DFT results

Task: estimate the r2SCAN+rVV10 result for KMnTe2 (space group No. 119) (remark: metallic, and in good metals electrons carry most of the heat).
Answer: K/μ 2.92, speed of longitudinal sound waves 2.92 km/s, shear sound velocity 1.42 km/s, average sound velocity 1.59 km/s, Debye characteristic temperature 148 K and minimum lattice thermal conductivity κ_min 0.31 W m-1 K-1

Q: What does r2SCAN give for Y2RhIrGa4 (space group Amm2) (remark: metallic, and in good metals electrons carry most of the heat)?
A: The K/μ is 3.13, the speed of longitudinal sound waves is 4.21 km/s, the shear sound velocity is 1.99 km/s, the average sound velocity is 2.24 km/s, the Debye characteristic temperature is 254 K and the minimum lattice thermal conductivity κ_min is 0.66 W m-1 K-1.

Q: What does r2SCAN give for Na3SbO4 (space group P2/c)?
A: The K/μ is 1.51, the speed of longitudinal sound waves is 5.80 km/s, the shear sound velocity is 3.44 km/s, the average sound velocity is 3.81 km/s, the Debye characteristic temperature is 493 K and the minimum lattice thermal conductivity κ_min is 1.3 W m-1 K-1.

Q: What does r2SCAN give for Ca2AuZn2P3 (space group No. 194)?
A: The K/μ is 1.82, the speed of longitudinal sound waves is 5.02 km/s, the shear sound velocity is 2.83 km/s, the average sound velocity is 3.14 km/s, the Debye characteristic temperature is 345 K and the minimum lattice thermal conductivity κ_min is 0.81 W m-1 K-1.

Q: What does r2SCAN give for YPtAl4 (space group No. 63) (remark: metallic, and in good metals electrons carry most of the heat)?
A: The K/μ is 1.77, the speed of longitudinal sound waves is 5.53 km/s, the shear sound velocity is 3.14 km/s, the average sound velocity is 3.49 km/s, the Debye characteristic temperature is 394 K and the minimum lattice thermal conductivity κ_min is 0.95 W m-1 K-1.

Task: estimate the r2SCAN result for Hf2Pd9Te (space group No. 123) (remark: metallic, and in good metals electrons carry most of the heat).
Answer: K/μ 3.12, speed of longitudinal sound waves 4.31 km/s, shear sound velocity 2.04 km/s, average sound velocity 2.30 km/s, Debye characteristic temperature 270 K and minimum lattice thermal conductivity κ_min 0.73 W m-1 K-1

Task: estimate the r2SCAN+rVV10 result for Mg2TeSe (space group No. 156).
Answer: K/μ 3.00, speed of longitudinal sound waves 4.18 km/s, shear sound velocity 2.01 km/s, average sound velocity 2.26 km/s, Debye characteristic temperature 217 K and minimum lattice thermal conductivity κ_min 0.48 W m-1 K-1

Q: What does r2SCAN give for Co7Ga3 (space group No. 12) (remark: metallic, and in good metals electrons carry most of the heat)?
A: The K/μ is 2.07, the speed of longitudinal sound waves is 5.82 km/s, the shear sound velocity is 3.15 km/s, the average sound velocity is 3.52 km/s, the Debye characteristic temperature is 463 K and the minimum lattice thermal conductivity κ_min is 1.3 W m-1 K-1.

Task: estimate the r2SCAN result for BaCaTi2O6 (space group No. 38).
Answer: K/μ 1.72, speed of longitudinal sound waves 6.11 km/s, shear sound velocity 3.50 km/s, average sound velocity 3.89 km/s, Debye characteristic temperature 496 K and minimum lattice thermal conductivity κ_min 1.3 W m-1 K-1

Q: What does r2SCAN give for BaPF (space group No. 63) (remark: metallic, and in good metals electrons carry most of the heat)?
A: The K/μ is 1.87, the speed of longitudinal sound waves is 4.30 km/s, the shear sound velocity is 2.40 km/s, the average sound velocity is 2.68 km/s, the Debye characteristic temperature is 282 K and the minimum lattice thermal conductivity κ_min is 0.64 W m-1 K-1.

Task: estimate the r2SCAN result for Mg5Al (space group No. 189) (remark: metallic, and in good metals electrons carry most of the heat).
Answer: K/μ 2.44, speed of longitudinal sound waves 5.97 km/s, shear sound velocity 3.07 km/s, average sound velocity 3.44 km/s, Debye characteristic temperature 369 K and minimum lattice thermal conductivity κ_min 0.88 W m-1 K-1

Task: estimate the r2SCAN result for Mg2HfSn (space group No. 123) (remark: metallic, and in good metals electrons carry most of the heat).
Answer: K/μ 1.48, speed of longitudinal sound waves 4.59 km/s, shear sound velocity 2.74 km/s, average sound velocity 3.03 km/s, Debye characteristic temperature 328 K and minimum lattice thermal conductivity κ_min 0.74 W m-1 K-1

Task: estimate the r2SCAN result for La2Sn5 (space group No. 65) (remark: metallic, and in good metals electrons carry most of the heat).
Answer: K/μ 1.72, speed of longitudinal sound waves 3.68 km/s, shear sound velocity 2.11 km/s, average sound velocity 2.34 km/s, Debye characteristic temperature 228 K and minimum lattice thermal conductivity κ_min 0.47 W m-1 K-1

Task: estimate the r2SCAN result for SrMoO3(SeO3) (space group P-1).
Answer: K/μ 1.93, speed of longitudinal sound waves 4.58 km/s, shear sound velocity 2.53 km/s, average sound velocity 2.82 km/s, Debye characteristic temperature 345 K and minimum lattice thermal conductivity κ_min 0.91 W m-1 K-1

Task: estimate the r2SCAN result for CaBiTeO6 (space group No. 163).
Answer: K/μ 2.10, speed of longitudinal sound waves 4.98 km/s, shear sound velocity 2.69 km/s, average sound velocity 3.00 km/s, Debye characteristic temperature 367 K and minimum lattice thermal conductivity κ_min 0.98 W m-1 K-1

Task: estimate the r2SCAN result for LuRuGe (space group No. 62) (remark: metallic, and in good metals electrons carry most of the heat).
Answer: K/μ 2.75, speed of longitudinal sound waves 4.42 km/s, shear sound velocity 2.19 km/s, average sound velocity 2.46 km/s, Debye characteristic temperature 280 K and minimum lattice thermal conductivity κ_min 0.72 W m-1 K-1

Q: What does r2SCAN give for Ru4AuAl5 (space group No. 123) (remark: metallic, and in good metals electrons carry most of the heat)?
A: The K/μ is 1.94, the speed of longitudinal sound waves is 6.17 km/s, the shear sound velocity is 3.41 km/s, the average sound velocity is 3.80 km/s, the Debye characteristic temperature is 472 K and the minimum lattice thermal conductivity κ_min is 1.3 W m-1 K-1.

Q: What does r2SCAN give for Co3PdSb8 (space group P2/m) (remark: metallic, and in good metals electrons carry most of the heat)?
A: The K/μ is 1.97, the speed of longitudinal sound waves is 4.55 km/s, the shear sound velocity is 2.50 km/s, the average sound velocity is 2.79 km/s, the Debye characteristic temperature is 301 K and the minimum lattice thermal conductivity κ_min is 0.70 W m-1 K-1.

Task: estimate the r2SCAN result for Y2AgF7 (space group No. 166).
Answer: K/μ 2.58, speed of longitudinal sound waves 4.98 km/s, shear sound velocity 2.52 km/s, average sound velocity 2.82 km/s, Debye characteristic temperature 344 K and minimum lattice thermal conductivity κ_min 0.93 W m-1 K-1

Task: estimate the r2SCAN result for Mn2Bi3 (space group No. 167) (remark: metallic, and in good metals electrons carry most of the heat).
Answer: K/μ 3.23, speed of longitudinal sound waves 2.74 km/s, shear sound velocity 1.28 km/s, average sound velocity 1.44 km/s, Debye characteristic temperature 144 K and minimum lattice thermal conductivity κ_min 0.33 W m-1 K-1

Task: estimate the r2SCAN result for NiRhSe6 (space group P-1).
Answer: K/μ 1.32, speed of longitudinal sound waves 3.54 km/s, shear sound velocity 2.17 km/s, average sound velocity 2.40 km/s, Debye characteristic temperature 251 K and minimum lattice thermal conductivity κ_min 0.54 W m-1 K-1

Q: What does r2SCAN give for CaAuSb (space group No. 186) (remark: metallic, and in good metals electrons carry most of the heat)?
A: The K/μ is 1.73, the speed of longitudinal sound waves is 3.34 km/s, the shear sound velocity is 1.91 km/s, the average sound velocity is 2.12 km/s, the Debye characteristic temperature is 216 K and the minimum lattice thermal conductivity κ_min is 0.46 W m-1 K-1.

Q: What does r2SCAN give for Sc5Ru4Au (space group No. 123) (remark: metallic, and in good metals electrons carry most of the heat)?
A: The K/μ is 2.41, the speed of longitudinal sound waves is 5.22 km/s, the shear sound velocity is 2.70 km/s, the average sound velocity is 3.02 km/s, the Debye characteristic temperature is 351 K and the minimum lattice thermal conductivity κ_min is 0.90 W m-1 K-1.

Q: What does r2SCAN give for Ca5Zn4 (space group C2/m) (remark: metallic, and in good metals electrons carry most of the heat)?
A: The K/μ is 3.12, the speed of longitudinal sound waves is 3.49 km/s, the shear sound velocity is 1.66 km/s, the average sound velocity is 1.86 km/s, the Debye characteristic temperature is 183 K and the minimum lattice thermal conductivity κ_min is 0.41 W m-1 K-1.

Q: What does r2SCAN give for Zr2VB6 (space group No. 191) (remark: metallic, and in good metals electrons carry most of the heat)?
A: The K/μ is 1.07, the speed of longitudinal sound waves is 9.76 km/s, the shear sound velocity is 6.30 km/s, the average sound velocity is 6.92 km/s, the Debye characteristic temperature is 969 K and the minimum lattice thermal conductivity κ_min is 2.8 W m-1 K-1.

Q: What does r2SCAN give for MgZn7 (space group No. 225) (remark: metallic, and in good metals electrons carry most of the heat)?
A: The K/μ is 5.13, the speed of longitudinal sound waves is 3.79 km/s, the shear sound velocity is 1.49 km/s, the average sound velocity is 1.69 km/s, the Debye characteristic temperature is 203 K and the minimum lattice thermal conductivity κ_min is 0.62 W m-1 K-1.

Q: What does r2SCAN give for CaMg3Si4O12 (space group No. 5)?
A: The K/μ is 1.57, the speed of longitudinal sound waves is 7.74 km/s, the shear sound velocity is 4.54 km/s, the average sound velocity is 5.04 km/s, the Debye characteristic temperature is 678 K and the minimum lattice thermal conductivity κ_min is 1.9 W m-1 K-1.

Task: estimate the r2SCAN result for ScOs3B4 (space group Cmcm) (remark: metallic, and in good metals electrons carry most of the heat).
Answer: K/μ 1.65, speed of longitudinal sound waves 6.58 km/s, shear sound velocity 3.81 km/s, average sound velocity 4.23 km/s, Debye characteristic temperature 572 K and minimum lattice thermal conductivity κ_min 1.6 W m-1 K-1

Task: estimate the r2SCAN result for La2Y2Ag (space group I4/mmm) (remark: metallic, and in good metals electrons carry most of the heat).
Answer: K/μ 1.65, speed of longitudinal sound waves 3.47 km/s, shear sound velocity 2.01 km/s, average sound velocity 2.23 km/s, Debye characteristic temperature 211 K and minimum lattice thermal conductivity κ_min 0.42 W m-1 K-1